r²SCAN predicts that hexagonal B6 Ta2 Ti1 in P6/mmm has a width of the hyperbolic frequency range of 0.00 eV and an avg. Im ε_inter for λ from 800 to 2500 nm of 27.
r²SCAN predicts that tetragonal Pd1 Ti4 Zn5 in P4/mmm has a width of the hyperbolic frequency range of 0.00 eV and an avg. Im ε_inter for λ from 800 to 2500 nm of 41.
r²SCAN predicts that orthorhombic Pd3 Y3 Zn8 in Immm has a width of the hyperbolic frequency range of 0.00 eV and an avg. Im ε_inter for λ from 800 to 2500 nm of 51.
r²SCAN gives orthorhombic Ag10 La1 Zn2 in Fmmm a width of the hyperbolic frequency range of 0.00 eV and an avg. Im ε_inter for λ from 800 to 2500 nm of 58.